Calculated properties

DFT (r2SCAN) gives Fe6CoAl [P4/mmm] a width of the energy window where the principal components of Re ε differ in sign of 0.00 eV, a C* of 2, a CIELAB L* of 79, an a* value of -1, a CIE b* of 2 and a smallest principal plasma frequency ħω_p of 5.38 eV.
DFT (r2SCAN) gives La4NdO3 [P6_3/mmc] a width of the energy window where the principal components of Re ε differ in sign of 0.00 eV, a C* of 9, a CIELAB L* of 77, an a* value of 0.00, a CIE b* of 9 and a smallest principal plasma frequency ħω_p of 1.42 eV.
DFT (r2SCAN) predicts that MgIn [I4_1/a] has a width of the energy window where the principal components of Re ε differ in sign of 0.00 eV, a C* of 2, a CIELAB L* of 91, an a* value of -1, a CIE b* of -2 and a smallest principal plasma frequency ħω_p of 3.81 eV.